Calculated properties

monoclinic Ra2Mg4Se5S [C2, no. 5]; HSE; volume of the conventional unit cell: 638.2 Å³; number of formula units Z: 2; volume per atom: 26.59 Å³
TiWC2 [R3m]; r²SCAN; cell volume V (hexagonal axes, Z = 3): 123.4 Å³
tetragonal Be3Zr2O7 [P-42_1m, no. 113]; r²SCAN; unit cell volume: 220.6 Å³; number of formula units Z: 2; volume per atom: 9.190 Å³
tetragonal MgAu2F12 [P-4m2, no. 115]; r²SCAN+D3(BJ); volume of the conventional unit cell (15 atoms): 225.3 Å³; volume per atom: 15.02 Å³
rhombohedral SiB [R3m, no. 160]; PET-OMat-S (machine-learned potential); cell volume (hexagonal axes, 12 atoms): 123.8 Å³
AlB2-type scandium diboride; GGA-PBEsol; unit cell volume: 29.48 Å³; number of formula units Z: 1
orthorhombic Mn3Fe2Co6Ge [Imm2, no. 44]; PET-OMat-S (machine-learned potential); volume of the conventional unit cell: 281.7 Å³; number of formula units Z: 2
orthorhombic MgHg2Te3 [Imm2, no. 44]; GGA-PBEsol; volume of the conventional unit cell (12 atoms): 410.2 Å³; volume per atom: 34.18 Å³
cubic Rh2NiSn [Fm-3m, no. 225]; PET-OMat-S (machine-learned potential); volume of the unit cell: 237.0 Å³; number of atoms in the cell: 16; volume per atom: 14.81 Å³
Co4MnO8 [P21/c]; HSE; cell volume: 221.0 Å³; number of atoms in the cell: 26
rock-salt yttrium monoantimonide; PET-OMat-S (machine-learned potential); volume of the unit cell (8 atoms): 239.2 Å³
monoclinic CsRbTlInTe2 [Pm, no. 6]; GAM; unit cell volume (12 atoms): 592.9 Å³; volume per atom: 49.41 Å³
tetragonal IrRh [P4/mmm, no. 123]; PET-OMAD-S (machine-learned potential); unit cell volume: 27.53 Å³; number of formula units Z: 1
tetragonal HfGeN2O [I4mm, no. 107]; r²SCAN; unit cell volume: 152.1 Å³; number of atoms in the cell: 10
tetragonal Sr2ZrTiO6 [P4/mmm, no. 123]; GGA-PBEsol; volume of the conventional unit cell: 129.9 Å³; number of formula units Z: 1
Y5CuIn4 [P4/mmm]; r²SCAN; unit-cell volume: 253.4 Å³; number of atoms in the cell: 10
tetragonal SrOs2Si2 [I4/mmm, no. 139]; r²SCAN; unit cell volume: 182.1 Å³; number of formula units Z: 2
trigonal SrZnO2 (strontium zincate) [P3_121, no. 152]; r²SCAN; unit cell volume (Z = 3): 182.2 Å³
CsRbCaCl4 [I4mm]; r²SCAN; cell volume (Z = 2): 485.5 Å³; volume per atom: 34.68 Å³
orthorhombic HfP2S6 [Fdd2, no. 43]; GGA-PBEsol; unit cell volume: 1949 Å³; number of formula units Z: 8; volume per atom: 27.07 Å³
tetragonal CdZn4O5 [I-4m2, no. 119]; r²SCAN; unit cell volume: 251.8 Å³; number of formula units Z: 2
monoclinic Rb2FePu3O12 [C2/m, no. 12]; r²SCAN+U; cell volume V (Z = 2): 619.6 Å³
tetragonal Ba12AlZn2 [I4/m, no. 87]; HSE12s; unit cell volume (30 atoms): 1593 Å³
monoclinic Sr2CdWO6 [C2/m, no. 12]; r²SCAN; unit-cell volume: 273.6 Å³; number of atoms in the cell: 20